formula, space group, functional, result
SnCaBaF₈, Cm, r2SCAN+D3(BJ)-ATM, conventional cell volume (22 atoms) 348.9 Å³
Os₃LaSi₂, P6/mmm, PET-OMat-S (machine-learned potential), volume of the unit cell 102.5 Å³; number of atoms in the cell 6
Rb₄HCl₃, I4/mmm, GGA-PBEsol, conventional cell volume 1070 Å³; number of atoms in the cell 32
ZnW₂C, R3̄m, r2SCAN meta-GGA, unit-cell volume (hexagonal axes) 155.9 Å³; number of atoms in the cell 12
Ga₅AgCu₃, I4̄m2, r2SCAN meta-GGA, cell volume 291.1 Å³; number of atoms in the cell 18; volume per atom 16.17 Å³
Mo₃TaTi₂, Cmm2, r2SCAN meta-GGA, volume of the conventional unit cell (Z = 2) 194.9 Å³; volume per atom 16.24 Å³
Y3TaO7, Cmcm, SevenNet-0 (machine-learned potential), unit cell volume 595.8 Å³; number of atoms in the cell 44
Bi₂Sr₃, P3̄m1, HSE06 hybrid DFT, unit cell volume 203.8 Å³; number of formula units Z 1
FeSi-type OsSi, -, MACE-MPA-0 (machine-learned potential), cell volume V 107.6 Å³; number of atoms in the cell 8
SrNiCu2, R3m, r2SCAN meta-GGA, "volume of the conventional unit cell (hexagonal axes, Z = 3) 228.6 Å³"
ordered Ge₂.₅Si₀.₅N₄, I4̄, PET-MAD-S 1.6 (machine-learned potential), unit cell volume (28 atoms) 306.0 Å³
NaCl-type HfC, -, PBE+SOC, unit cell volume 100.3 Å³; number of formula units Z 4; volume per atom 12.54 Å³
MgTiN2, Fd-3m, r2SCAN meta-GGA, volume of the conventional unit cell 624.6 Å³; number of formula units Z 16
Y₃La₅Sb₈, R3̄m, r2SCAN+rVV10, "conventional cell volume (hexagonal axes, 48 atoms) 1574 Å³"
CaH₅B, P3m1, r2SCAN meta-GGA, volume of the conventional unit cell (Z = 1) 61.53 Å³; volume per atom 8.790 Å³
BiSeI, Pnma, DFT-LDA, cell volume (Z = 4) 367.1 Å³; volume per atom 30.59 Å³
Ag₆Nb₂Ta, R3̄m, HSE06 hybrid DFT, "unit-cell volume (hexagonal axes, 27 atoms) 463.7 Å³"
Zn₇ReLa₈C₈, Cm, r2SCAN meta-GGA, conventional cell volume 964.3 Å³; number of atoms in the cell 48; volume per atom 20.09 Å³
TaTl₃S₄, I4̄3m, GGA-PBE, cell volume V 482.4 Å³; number of formula units Z 2; volume per atom 30.15 Å³
Zr2PdSb3, P-4m2, GGA-PBEsol, unit-cell volume 130.7 Å³; number of atoms in the cell 6
Sn₄HfS₄Se₆, P3m1, rev-vdW-DF2, unit cell volume 371.6 Å³; number of formula units Z 1
ScKP₂O₇, R3, r2SCAN meta-GGA, unit-cell volume (hexagonal axes) 472.6 Å³; number of atoms in the cell 33
GaAl₂P₃, Cmc2₁, r2SCAN meta-GGA, volume of the conventional unit cell 491.4 Å³; number of atoms in the cell 24; volume per atom 20.47 Å³
Pt₄Cr, P1̄, PET-OMat-S (machine-learned potential), volume of the unit cell (5 atoms) 75.24 Å³; volume per atom 15.05 Å³